Calculated properties

According to r2SCAN meta-GGA, VW8Os [I4/mmm] has an energy of formation of 0.0 eV/atom.
At the PBE+D3 level, CdAs2 (cadmium diarsenide) [I4122, No. 98] ((001) plane strained biaxially by -2.4%, remaining dimensions unchanged) shows a computed band gap of 0.0 eV. In the lab, unstrained CdAs2 (tetragonal, I4122) shows a band gap of 1.0 eV.
According to MACE-MPA-0 (machine-learned potential), Fe3Rh3AsP2 [Pm, No. 6] ([010] axis strained by +2.25%, remaining dimensions unchanged) has an energy relative to the unstrained cell of 4.774 meV/atom and a uniaxial stress, positive in tension of 5.128 GPa.
According to r2SCAN meta-GGA, Ca2Nb2O7 [P21] (remark: without LO-TO splitting) has a top optical phonon of 874 cm-1.